Q: What does DFT (r2SCAN) give for KEuFe4P4 in P4/mmm?
A: The crystal binding energy relative to isolated atoms is 4.17 eV per atom, the density of states at the Fermi energy is 0.72 per eV per atom, the band value of the electronic specific heat coefficient is 17.1 mJ/(mol K²) and the ρ is 4.99 g/cm^3.

Task: estimate the DFT (r2SCAN) result for LaNi2Al3 in Cmcm.
Answer: E_above_hull 0.0 meV per atom, crystal binding energy relative to isolated atoms 4.66 eV per atom, density of states at the Fermi energy 0.42 per eV per atom, band value of the electronic specific heat coefficient 5.94 mJ/(mol K²) and ρ 5.54 g/cm^3

Task: estimate the r2SCAN, harmonic, at constant volume result for NaCuGe in I4/mmm.
Answer: constant-volume heat capacity at 298 K (r2SCAN, harmonic approximation) 71.4 J/(mol K)

Q: What does DFT (r2SCAN) give for sodium metasilicate (Na2SiO3) in Cmc2_1?
A: The CV,m at 50 K is 13.8 J/(mol K), the CV,m at 100 K is 46.8 J/(mol K), the CV,m at 200 K is 87.6 J/(mol K), the CV,m at 298 K is 108.6 J/(mol K), the CV,m at 600 K is 134.4 J/(mol K) and the CV,m at 1000 K is 143.4 J/(mol K).
In experiments on it, the heat capacity is 111.8 J/(mol K) (orthorhombic, 298 K).

Q: What does DFT (r2SCAN) give for BaInAlF6 in P3m1?
A: The CV,m at 50 K is 61.2 J/(mol K), the CV,m at 100 K is 109.8 J/(mol K), the CV,m at 200 K is 165.6 J/(mol K), the CV,m at 298 K is 191.7 J/(mol K), the CV,m at 600 K is 215.1 J/(mol K) and the CV,m at 1000 K is 220.5 J/(mol K).

Q: What does DFT (r2SCAN) give for FeIr2Ge4 in C2/m?
A: The E_above_hull is 110 meV per atom, the crystal binding energy relative to isolated atoms is 5.05 eV per atom, the density of states at the Fermi energy is 0.31 per eV per atom, the band value of the electronic specific heat coefficient is 5.04 mJ/(mol K²), the ρ is 10.22 g/cm^3 and the SOC-corrected formation energy is -0.124 eV per atom.

Q: What does DFT (r2SCAN) give for ordered BaIn0.5Al0.5 in Imm2?
A: The E_above_hull is 69 meV per atom, the crystal binding energy relative to isolated atoms is 2.88 eV per atom, the density of states at the Fermi energy is 0.66 per eV per atom, the band value of the electronic specific heat coefficient is 3.12 mJ/(mol K²) and the ρ is 4.87 g/cm^3.

Q: What does PBEsol+DMFT give for TaTi2SiC4 in P3m1?
A: The electronic specific-heat coefficient γ is 6.264 mJ/(mol K²).

Q: What does DFT (r2SCAN) give for WNi4Rh in C2/m?
A: The E_above_hull is 88 meV per atom, the crystal binding energy relative to isolated atoms is 5.35 eV per atom, the density of states at the Fermi energy is 0.94 per eV per atom, the band value of the electronic specific heat coefficient is 13.32 mJ/(mol K²), the ρ is 12.17 g/cm^3 and the SOC-corrected formation energy is -0.009 eV per atom.

Q: What does DFT (r2SCAN) give for Y5Rh3 in P4/ncc?
A: The E_above_hull is 0.0 meV per atom, the crystal binding energy relative to isolated atoms is 5.35 eV per atom, the density of states at the Fermi energy is 0.67 per eV per atom, the band value of the electronic specific heat coefficient is 12.64 mJ/(mol K²) and the ρ is 6.61 g/cm^3.

Q: What does r2SCAN+rVV10 give for Ca6RhPd in C2/m?
A: The E_above_hull is 68 meV per atom, the crystal binding energy relative to isolated atoms is 3.22 eV per atom, the density of states at the Fermi energy is 0.55 per eV per atom, the band value of the electronic specific heat coefficient is 10.32 mJ/(mol K²) and the ρ is 2.77 g/cm^3.

Q: What does DFT (r2SCAN) give for LaIr4In in F-43m?
A: The E_above_hull is 109 meV per atom, the crystal binding energy relative to isolated atoms is 6.16 eV per atom, the density of states at the Fermi energy is 1.14 per eV per atom, the band value of the electronic specific heat coefficient is 16.08 mJ/(mol K²), the ρ is 15.57 g/cm^3 and the SOC-corrected formation energy is -0.368 eV per atom.

Task: estimate the r2SCAN, harmonic, at constant volume result for Fe3NiAs4 in Pm.
Answer: constant-volume heat capacity at 298 K (r2SCAN, harmonic approximation) 185.6 J/(mol K)

Task: estimate the PBEsol+DMFT result for VPt2Se4Te2 in C2/m.
Answer: electronic specific-heat coefficient γ 65.943 mJ/(mol K²)

Task: estimate the DFT (PBEsol) result for IrSbTe in P2_13.
Answer: lowest optical phonon frequency at Γ (imaginary shown as negative) 90.66 cm^-1, mean linear thermal expansivity at 300 K 6.362 10⁻⁶/K, average Grüneisen parameter at 300 K 1.486, Cp at 300 K 71.85 J/(mol K) and entropy at 298.15 K 102.87 J/(mol K)

Task: estimate the r2SCAN, harmonic, at constant volume result for Ti4N5 in I4/m.
Answer: constant-volume heat capacity at 298 K (r2SCAN, harmonic approximation) 161.1 J/(mol K)

Task: estimate the DFT (r2SCAN) result for Ba4SrInAl5 in P-6m2.
Answer: E_above_hull 0.0 meV per atom, crystal binding energy relative to isolated atoms 3.11 eV per atom, density of states at the Fermi energy 0.75 per eV per atom, band value of the electronic specific heat coefficient 19.5 mJ/(mol K²) and ρ 4.15 g/cm^3

Q: What does PBEsol+DMFT at 600 K with a fixed double counting, paramagnetic give for zincblende vanadium nitride (double counting: fixed, bands: pbesol, kelvin: 600)?
A: The DMFT bandgap Eg in the PM phase is 0.0 eV, the mass enhancement m*/m from DFT+DMFT is 1.75, the DMFT-calculated electronic heat capacity coefficient per f.u. is 9.8 mJ/(mol K²), the largest long-lived local moment along one axis in paramagnetic DMFT is 0.60 μB and the largest instantaneous local magnetic moment along one axis from DMFT is 1.82 μB.
As measured, VN (B1, Fm-3m) has a Sommerfeld coefficient of 8.6 mJ/(mol K²) (low-temperature specific heat). As measured, VN (NaCl type, Fm-3m) has a band gap of 0 eV (a metal, no gap).

Task: estimate the DFT (r2SCAN) result for Zr2Ti4N3S3 in C2/c.
Answer: E_above_hull 113 meV per atom, crystal binding energy relative to isolated atoms 6.20 eV per atom, density of states at the Fermi energy 0.44 per eV per atom, band value of the electronic specific heat coefficient 12.4 mJ/(mol K²) and ρ 5.38 g/cm^3

Q: What does DFT (r2SCAN) give for CuSi2P3 in Imm2?
A: The CV,m at 50 K is 18.6 J/(mol K), the CV,m at 100 K is 52.2 J/(mol K), the CV,m at 200 K is 100.8 J/(mol K), the CV,m at 298 K is 123.0 J/(mol K), the CV,m at 600 K is 142.2 J/(mol K) and the CV,m at 1000 K is 147.0 J/(mol K).

Task: estimate the r2SCAN+rVV10 result for a-Si0.74H0.26 (2.272 g/cm3) (remark: a learned potential made the glass).
Answer: vibrational entropy S_vib at 300 K 2.01 k_B per atom and zero-point energy 99.3 meV per atom

Task: estimate the r2SCAN+rVV10 result for ordered Mg0.125Cd0.875Te in F-43m.
Answer: phonon entropy at 50 K 20.6 J/(mol K), phonon entropy at 100 K 43.4 J/(mol K), phonon entropy at 200 K 73.8 J/(mol K), phonon entropy at 298 K 92.8 J/(mol K), phonon entropy at 600 K 127.2 J/(mol K) and phonon entropy at 1000 K 152.6 J/(mol K)

Task: estimate the DFT (r2SCAN) result for La(SeO3)F in P21/m.
Answer: CV,m at 50 K 38.4 J/(mol K), CV,m at 100 K 71.4 J/(mol K), CV,m at 200 K 104.4 J/(mol K), CV,m at 298 K 121.2 J/(mol K), CV,m at 600 K 140.4 J/(mol K) and CV,m at 1000 K 145.8 J/(mol K)

Task: estimate the r2SCAN, quasi-harmonic to first order, at constant pressure, with the electrons' part, if any result for CaRu2C2 in Fddd.
Answer: Cp(300 K) from r2SCAN 101.5 J/(mol K)

Q: What does ab initio molecular dynamics (r2SCAN, at a learned potential's melting point) give for CsCl-type LiTl?
A: The latent heat of fusion (AIMD) is 18.4 kJ/mol, the (V_liquid − V_solid)/V_solid at Tm is 9.3 %, the V_solid at the calculated melting point Tm (ab initio MD) is 22.52 Å³ per atom, the AIMD liquid density at the calculated melting point is 7.13 g/cm^3 and the AIMD density of states at the Fermi level of the liquid at the calculated melting point is 0.39 per eV and atom.

Q: What does r2SCAN+rVV10 give for Bi2Ge2Te5 in R3m?
A: The CV,m at 50 K is 129.6 J/(mol K), the CV,m at 100 K is 190.8 J/(mol K), the CV,m at 200 K is 215.1 J/(mol K), the CV,m at 298 K is 220.5 J/(mol K), the CV,m at 600 K is 223.2 J/(mol K) and the CV,m at 1000 K is 224.1 J/(mol K).

Q: What does DFT (r2SCAN) give for V3PtC in Pm-3m?
A: The E_above_hull is 70 meV per atom, the crystal binding energy relative to isolated atoms is 6.01 eV per atom, the density of states at the Fermi energy is 0.57 per eV per atom, the band value of the electronic specific heat coefficient is 6.75 mJ/(mol K²), the ρ is 9.60 g/cm^3 and the SOC-corrected formation energy is -0.544 eV per atom.

Task: estimate the r2SCAN+U result for barium monoferrite (BaFe2O4) in Cmc2_1.
Answer: CV,m at 50 K 32.2 J/(mol K), CV,m at 100 K 70.7 J/(mol K), CV,m at 200 K 114.8 J/(mol K), CV,m at 298 K 138.6 J/(mol K), CV,m at 600 K 163.1 J/(mol K) and CV,m at 1000 K 170.1 J/(mol K)

Q: What does PBEsol+DMFT give for Ir3Co4Rh in P4mm (at 4.5 GPa)?
A: The electronic specific-heat coefficient γ is 109.84 mJ/(mol K²).

Task: estimate the DFT (r2SCAN) result for SrAu5Ga2 in Immm.
Answer: E_above_hull 30 meV per atom, crystal binding energy relative to isolated atoms 3.50 eV per atom, density of states at the Fermi energy 0.36 per eV per atom, band value of the electronic specific heat coefficient 6.72 mJ/(mol K²), ρ 12.33 g/cm^3 and SOC-corrected formation energy -0.428 eV per atom

Q: What does r2SCAN+rVV10 give for In3Sb in Pmmm?
A: The E_above_hull is 145 meV per atom, the crystal binding energy relative to isolated atoms is 2.64 eV per atom, the density of states at the Fermi energy is 0.38 per eV per atom, the band value of the electronic specific heat coefficient is 3.64 mJ/(mol K²), the ρ is 7.27 g/cm^3 and the SOC-corrected formation energy is 0.046 eV per atom.

Q: What does DFT (r2SCAN) give for Ag2Ir3O8 in C2/m?
A: The E_above_hull is 98 meV per atom, the crystal binding energy relative to isolated atoms is 4.44 eV per atom, the density of states at the Fermi energy is 0.41 per eV per atom, the band value of the electronic specific heat coefficient is 12.7 mJ/(mol K²), the ρ is 8.98 g/cm^3 and the SOC-corrected formation energy is -0.640 eV per atom.